1. Ti3O5F (P4/mmm, tetragonal): r2SCAN+rVV10 magnetic moment 0.00 μB/formula unit
2. MnI2 (Ibam): r2SCAN+rVV10 magnetic moment 0.00 μB/formula unit
3. Mn-Pd-Zn compound Mn2PdZn (P4/mmm, tetragonal): DFT-PBEsol magnetic moment 0.00 μB/formula unit
4. Bi4Be3O3 (P321): r2SCAN+rVV10 magnetic moment 0.00 μB/formula unit